DFT results

crystal; symmetry; system; expt.; functional; remark; result
NaBaSbS3; P2_1/c, monoclinic; hole carriers; -; r²SCAN + SOC; -; "600 K Seebeck coefficient when doped to 1e+18 carriers per cubic centimeter 637 μV/K; 600 K Seebeck coefficient when doped to 1e+19 carriers per cubic centimeter 439 μV/K; 600 K Seebeck coefficient when doped to 1e+20 carriers per cubic centimeter 248 μV/K; 600 K Seebeck coefficient when doped to 1e+21 carriers per cubic centimeter 85 μV/K"
MoVTe4; P-6m2, hexagonal; -1.5% uniaxial strain along [1-100]; -; r²SCAN+rVV10; -; net magnetic moment μ 0.17 μB/atom
ZrTa2N4; Cmcm; -; -; HSE06; -; calculated energy gap including spin-orbit interaction 0.00 eV
NaInW2O8; P2/c, monoclinic; at 600 K; -; r2SCAN; -; "median velocity of phonons carrying heat along the worst-conducting direction 1.2 km s⁻¹; median lifetime of the phonons responsible for heat conduction along the hardest heat-flow direction 4.6 ps"
half-Heusler HfPdSn; -; gap: G0W0, wavelength: 365, period: 100, width: 30, height: 150; -; Meep, on r²SCAN with the gap of G0W0 from r²SCAN; -; "wire-grid PER at 365 nm 47.5 dB; WGP transmission T (λ = 365 nm) 60 %"
Cs2Cr2O7; P-1, triclinic; -; -; r2SCAN; -; "energy above hull (E_hull) 0.0 meV per atom; E_coh 4.61 eV per atom; theoretical density 3.60 g cm⁻³"
NiPdF6; R-3, rhombohedral; -; -; r²SCAN+U; -; "bulk-to-shear modulus ratio 1.42; longitudinal sound velocity 4.43 km s⁻¹; transverse wave speed c_T 2.67 km s⁻¹; mean sound speed 2.95 km s⁻¹; θ_Debye 387 K; theoretical minimum κ_L 1.1 W/(m K)"
InAs/AlSb heterojunction, pseudomorphic on In0.75Al0.25As(110); -; -; the interface of AlSb with InAs: conduction band offset 1.35 eV (AlSb's edge is the higher, 300 K), valence band offset 0.13 eV (AlSb's edge is the higher, (001) face); HSE06 + SOC; -; "conduction-band edge of AlSb above that of InAs 0.947 eV; valence-band edge of InAs above that of AlSb -0.327 eV; calculated energy gap of InAs 0.361 eV; calculated energy gap of AlSb 0.981 eV"
Cu4AgAl5; P4/mmm; -; -; MVS; -; density of states N(E) averaged over approximately E_F ± 0.2 eV 0.283 states/eV per atom
CsKLaBiTe4; P2/m; -; -; AM05; -; formation energy per atom -1.00 eV per atom
LaMg2Pd; Cmcm, orthorhombic; -; -; r2SCAN; -; incompressibility 56 GPa
AuSc4N3; P63/mmc; -; -; r2SCAN; -; "plasma frequency 3.24 eV; RMS Fermi velocity 4.00 ×10⁵ m/s; figure of merit ρ_0λ 22.2 ×10⁻¹⁶ Ω m²; smallest principal plasma frequency 1.80 eV; largest intraband plasma frequency 3.76 eV; electrical resistivity times electron mean free path (ρ·λ) for transport along the best axis 17.5 ×10⁻¹⁶ Ω m²"
Sc4CoCu2Ga; R-3m, rhombohedral; -; -; r2SCAN; -; "second-order elastic constant C11 161 GPa; second-order elastic constant C12 67.6 GPa; second-order elastic constant C13 46.7 GPa; second-order elastic constant C33 165 GPa; second-order elastic constant C44 48.0 GPa; second-order elastic constant C14 -14.6 GPa"
Ni5Pt3; P4/mmm; -; -; r2SCAN; -; V/N 12.5 Å^3/atom
GaGeO3; P-31m, trigonal; -; -; r2SCAN; -; "hydrogenic acceptor binding energy 259.3 meV; acceptor Bohr radius 3.2 angstrom; hydrogenic donor binding energy 61.6 meV; effective donor Bohr radius a_D 12.9 angstrom; static relative permittivity ε_r screening a point charge 9.0"
amorphous Si0.69La0.21Al0.1O0.74N0.74; -; -; -; r²SCAN+rVV10; a learned potential made the glass; "k_min(300 K) in the Cahill-Pohl model 1.2 W/(m K); Cahill–Pohl κ_min in the high-temperature limit 1.4 W/(m K); compressional wave velocity 6.75 km s⁻¹; shear wave velocity 3.71 km s⁻¹"
LaGa2Al2; Fmmm; -; -; HSE12s; -; density of states N(E) averaged over approximately E_F ± 0.4 eV 0.390 states/eV per atom
Sr2Sc4As3O2; I4/mmm, tetragonal; -; -; r2SCAN; -; "wavelength of the dip in R(λ) 640 nm; reflectivity at the bottom of the spectral dip 15 %"
ordered Hf0.5Zr0.5O2; Pc, monoclinic; titanium atom occupying a hafnium lattice site, an ordered alloy; -; HSE06; "the host may rearrange around Ti_Hf(+2); shallow levels aren't counted"; highest stable charge state 2 e
CdInAlS4; I-4, tetragonal; -; -; r²SCAN+rVV10; -; incompressibility 40 GPa
BaCu2CoSe4; Ama2; at 300 K; -; r2SCAN; "metallic, and in good metals electrons carry most of the heat; the lattice part leaves out scattering by electrons, so may be too high"; "κ_L along a in a single 100 nm grain 1.1 W/(m K); lattice thermal conductivity along the b axis within a single 100 nm grain 0.99 W/(m K); c-axis κ_ph within one 100 nm crystallite 0.93 W/(m K)"
MgAg2SiS4; I-42m, tetragonal; at 4 GPa; -; LDA; -; "wavenumber of the lowest-lying optical phonon at the Brillouin zone centre (negative if imaginary) 38.03 cm^-1; average high-frequency dielectric constant 6.393; isotropically averaged refractive index n(λ → ∞) 2.529; birefringence (n_e − n_o) 0.143"
Ca3Al2As4; C2/c, monoclinic; -; -; r2SCAN; -; "√⟨u²⟩ per Cartesian component for Ca at 0 K 0.056 angstrom; √⟨u²⟩ per Cartesian component for Al at 0 K 0.052 angstrom; √⟨u²⟩ per Cartesian component for As at 0 K 0.043 angstrom"
CsRbAuI; R3m; -; -; r²SCAN+rVV10; -; "energy above hull (E_hull) 98 meV per atom; E_coh 2.65 eV per atom; theoretical density 4.76 g cm⁻³; ΔE_f with SOC -0.894 eV per atom"
amorphous Zr0.3333O0.6667; -; ytterbium atom occupying a zirconium site; -; HSE06; "this method missed its lab check; a learned potential made the glass; often inside a band"; σ[ε_vert(-1→-2) − E_VBM] over sites 0.22 eV
trigonal Te; P3_121, trigonal; hole carriers; -; r²SCAN + SOC; The undoped crystal's own electrons and holes change the coefficient by 10 μV/K or more up to 10¹⁸ per cm³ at 300 K, up to 10¹⁹ at 600 K and up to 10²⁰ at 900 K, and the second set's often at heavier doping and lower temperature too. Those values hang on the gap, and on giving electrons and holes the same relaxation time. r2SCAN usually makes a gap too narrow. HSE06 gives these bands a gap of 0.37 eV; "300 K Seebeck coefficient when doped to 1e+18 carriers per cubic centimeter 288 μV/K; 300 K Seebeck coefficient when doped to 1e+19 carriers per cubic centimeter 168 μV/K; 300 K Seebeck coefficient when doped to 1e+20 carriers per cubic centimeter 108 μV/K; 300 K Seebeck coefficient when doped to 1e+21 carriers per cubic centimeter 49 μV/K"
wurtzite MgTe; P63mc; self-trapped electron; -; r²SCAN+rVV10; no self-trapped carrier was found; trapping energy 0.00 eV
Ba10Bi4O3; I4/mmm, tetragonal; -; -; r²SCAN+rVV10; -; "real dielectric function ε_1(633 nm) 9.3; Im(ε) at 633 nm 3.5"
MgCd2S3; Cmc2_1, orthorhombic; temperature: 300, grain: 20, mass of: Mg, mass: 112.4; -; Boltzmann equation in r²SCAN, with Mg's mass set to 112.4; -; "wave-like tunneling fraction of the lattice thermal conductivity at 300 K from the Boltzmann transport equation in r2SCAN with the mass of one element altered 0.98 %; 4-phonon to total scattering rate ratio τ_4ph⁻¹/τ_tot⁻¹ for heat-carrying modes with one element's mass rescaled (phonon BTE, r2SCAN, 300 K) 26.4 %; κ-weighted median phonon MFP at 300 K with mass substitution on one element (Boltzmann transport, r2SCAN meta-GGA) 147.9 nm; r2SCAN phonon thermal conductivity in the a direction at 300 K from Boltzmann transport theory with one element's mass artificially altered 11.01 W/(m K); κ_l,b (300 K, BTE, r2SCAN, mass substitution on one element) 11.71 W/(m K); lattice thermal conductivity along the c axis at 300 K (BTE, r2SCAN, one element's mass modified) 12.68 W/(m K)"
NaNiCl4; P-1, triclinic; -; -; HSE06; -; "maximum absolute local magnetic moment on Ni (atomic-sphere integration) 1.12 μ_B; maximum absolute local magnetic moment on Cl (atomic-sphere integration) 0.10 μ_B"
BiFeIrO6; P-31c; -; -; r²SCAN+U; -; "Fe-site μ_spin magnitude (incl. SOC) 4.01 μ_B; Ir-site μ_spin magnitude (incl. SOC) 0.34 μ_B; total spin magnetization with SOC 0.76 μB per formula unit"
Cr5GeB2; I4/mcm, tetragonal; -; -; r2SCAN; -; "Ge-site V_zz 3.74 ×10²¹ V/m²; asymmetry parameter of the electric field gradient at Ge 0.00; Ge NQCC (absolute value) 17.7 MHz; Ge NQR frequency ν_NQR (highest line) 2.96 MHz; B-site V_zz 0.50 ×10²¹ V/m²; asymmetry parameter of the electric field gradient at B 0.48"